[DFT-r2SCAN] orthorhombic La2Rh2Sb [Immm]: average Bader charge of La = 1.41 e, average Bader charge of Rh = -1.06 e, average Bader charge of Sb = -0.70 e